{"formula": "Co3IrGeSi3", "sg": "R3", "xc": "PBEsol+DMFT", "electronic heat capacity coefficient γ [mJ/(mol K²)]": 3.872}
{"formula": "tetragonal Mo2Mn2FeCoGa2", "sg": "P-4m2, no. 115", "xc": "PBEsol+DMFT", "electronic heat capacity coefficient γ [mJ/(mol K²)]": 23.560}
{"formula": "tetragonal BaRuP", "sg": "P4/nmm, no. 129", "xc": "PBEsol+DMFT", "electronic heat capacity coefficient γ [mJ/(mol K²)]": 4.875}
{"formula": "NbMoPt6", "sg": "P4/mmm", "case": "-1.5% biaxial strain in the (001) plane", "xc": "PBEsol+DMFT", "electronic heat capacity coefficient γ [mJ/(mol K²)]": 41.496}
{"formula": "tetragonal Co8Ru", "sg": "I4/mmm, no. 139", "xc": "PBEsol+DMFT", "electronic heat capacity coefficient γ [mJ/(mol K²)]": 95.67}
{"formula": "rhombohedral Ti2SiC", "sg": "R3m, no. 160", "xc": "PBEsol+DMFT", "electronic heat capacity coefficient γ [mJ/(mol K²)]": 4.628}
{"formula": "orthorhombic Hf2Ti2CN", "sg": "Cmmm, no. 65", "xc": "PBEsol+DMFT", "electronic heat capacity coefficient γ [mJ/(mol K²)]": 8.538}
{"formula": "rhombohedral ZrNbFe3Co", "sg": "R3m, no. 160", "xc": "PBEsol+DMFT", "remark": "not the ground state", "electronic heat capacity coefficient γ [mJ/(mol K²)]": 36.750}